Computed values

CuGaGeSiAs2P2 [P1] by MPB, on r2SCAN with the gap of HSE06 → minimum pitch between two waveguides at 1550 nm 957 nm